Computed values

r2SCAN+rVV10 gives CsP7 in Pbcm (at 600 K) a median mean free path Λ of thermal energy carriers of 2.6 nm, a median group velocity of heat-carrying phonons of 1.4 km s⁻¹ and a median lifetime of the phonons responsible for heat conduction of 1.9 ps. r2SCAN+U predicts that NiCoP4O12 in C2/c (at 600 K) has a median mean free path Λ of thermal energy carriers of 1.8 nm, a median group velocity of heat-carrying phonons of 2.4 km s⁻¹ and a median lifetime of the phonons responsible for heat conduction of 0.98 ps. r2SCAN+rVV10 gives CsSmMnSe3 in Cmcm (at 300 K) a median mean free path Λ of thermal energy carriers of 12 nm, a median group velocity of heat-carrying phonons of 1.4 km s⁻¹ and a median lifetime of the phonons responsible for heat conduction of 9.1 ps. r²SCAN predicts that ZnSb2O4 in P42/mbc (at 300 K) has a median mean free path Λ of thermal energy carriers of 7.9 nm, a median group velocity of heat-carrying phonons of 1.9 km s⁻¹ and a median lifetime of the phonons responsible for heat conduction of 5.0 ps. r2SCAN+U predicts that MnIn2TiO6 in R3 (at 600 K) has a median mean free path Λ of thermal energy carriers of 25 nm, a median group velocity of heat-carrying phonons of 3.1 km s⁻¹ and a median lifetime of the phonons responsible for heat conduction of 6.8 ps. r²SCAN gives Ba3In(BO3)3 in R-3 (at 300 K) a median mean free path Λ of thermal energy carriers of 41 nm, a median group velocity of heat-carrying phonons of 2.6 km s⁻¹ and a median lifetime of the phonons responsible for heat conduction of 12 ps. r2SCAN+rVV10 predicts that LaAlTe3 in C2/m (at 600 K) has a median mean free path Λ of thermal energy carriers of 13 nm, a median group velocity of heat-carrying phonons of 1.7 km s⁻¹ and a median lifetime of the phonons responsible for heat conduction of 6.3 ps. r²SCAN gives ScNbSi2O8 in I-4m2 (at 300 K) a median mean free path Λ of thermal energy carriers of 39 nm, a median group velocity of heat-carrying phonons of 4.6 km s⁻¹ and a median lifetime of the phonons responsible for heat conduction of 7.6 ps. r2SCAN+U gives Mg30NiVO32 in P4/mmm (at 300 K) a median mean free path Λ of thermal energy carriers of 280 nm, a median group velocity of heat-carrying phonons of 6.2 km s⁻¹ and a median lifetime of the phonons responsible for heat conduction of 48 ps. r2SCAN+rVV10 predicts that HgIn4As4Se in R3m (at 600 K) has a median mean free path Λ of thermal energy carriers of 9.0 nm, a median group velocity of heat-carrying phonons of 1.6 km s⁻¹ and a median lifetime of the phonons responsible for heat conduction of 5.9 ps. r²SCAN predicts that ZnScGaO4 in Imma (at 600 K) has a median mean free path Λ of thermal energy carriers of 43 nm, a median group velocity of heat-carrying phonons of 3.7 km s⁻¹ and a median lifetime of the phonons responsible for heat conduction of 9.4 ps. r²SCAN predicts that SrCaSn2O6 in Pmc2_1 (at 300 K) has a median mean free path Λ of thermal energy carriers of 37 nm, a median group velocity of heat-carrying phonons of 3.4 km s⁻¹ and a median lifetime of the phonons responsible for heat conduction of 9.6 ps. r²SCAN predicts that Hf2ZrNi4Bi4 in I-42m (at 300 K) has a median mean free path Λ of thermal energy carriers of 97 nm, a median group velocity of heat-carrying phonons of 2.1 km s⁻¹ and a median lifetime of the phonons responsible for heat conduction of 44 ps. r²SCAN predicts that CaMnGe in P4/nmm (at 300 K) has a median mean free path Λ of thermal energy carriers of 22 nm, a median group velocity of heat-carrying phonons of 2.4 km s⁻¹ and a median lifetime of the phonons responsible for heat conduction of 9.9 ps. r2SCAN+rVV10 gives Ga2TeSe2 in Cc (at 300 K) a median mean free path Λ of thermal energy carriers of 63 nm, a median group velocity of heat-carrying phonons of 1.7 km s⁻¹ and a median lifetime of the phonons responsible for heat conduction of 34 ps. r²SCAN gives PdP2O6 in Pmna (at 300 K) a median mean free path Λ of thermal energy carriers of 52 nm, a median group velocity of heat-carrying phonons of 2.8 km s⁻¹ and a median lifetime of the phonons responsible for heat conduction of 18 ps. r²SCAN gives Cr2GaC in P6_3/mmc (at 600 K) a median mean free path Λ of thermal energy carriers of 10 nm, a median group velocity of heat-carrying phonons of 3.0 km s⁻¹ and a median lifetime of the phonons responsible for heat conduction of 3.3 ps. r²SCAN predicts that YCuS2 in P2_12_12_1 (at 300 K) has a median mean free path Λ of thermal energy carriers of 15 nm, a median group velocity of heat-carrying phonons of 2.5 km s⁻¹ and a median lifetime of the phonons responsible for heat conduction of 5.3 ps. r²SCAN gives triclinic WO3 in P-1 (at 300 K) a median mean free path Λ of thermal energy carriers of 15 nm, a median group velocity of heat-carrying phonons of 2.8 km s⁻¹ and a median lifetime of the phonons responsible for heat conduction of 4.9 ps. r²SCAN gives Ga4As3P in P-43m (at 600 K) a median mean free path Λ of thermal energy carriers of 150 nm, a median group velocity of heat-carrying phonons of 2.8 km s⁻¹ and a median lifetime of the phonons responsible for heat conduction of 48 ps. r²SCAN gives SrAl2Si2O8 in C2/c (at 600 K) a median mean free path Λ of thermal energy carriers of 0.68 nm, a median group velocity of heat-carrying phonons of 1.9 km s⁻¹ and a median lifetime of the phonons responsible for heat conduction of 0.40 ps. r²SCAN gives LaPtO3 in Pbcm (at 600 K) a median mean free path Λ of thermal energy carriers of 15 nm, a median group velocity of heat-carrying phonons of 2.2 km s⁻¹ and a median lifetime of the phonons responsible for heat conduction of 5.9 ps. r2SCAN+rVV10 predicts that Pb2Bi2Te5 in P-3m1 (at 300 K) has a median mean free path Λ of thermal energy carriers of 17 nm, a median group velocity of heat-carrying phonons of 0.99 km s⁻¹ and a median lifetime of the phonons responsible for heat conduction of 17 ps. r²SCAN predicts that YAlCO in P6_3mc (at 300 K) has a median mean free path Λ of thermal energy carriers of 81 nm, a median group velocity of heat-carrying phonons of 4.4 km s⁻¹ and a median lifetime of the phonons responsible for heat conduction of 15 ps.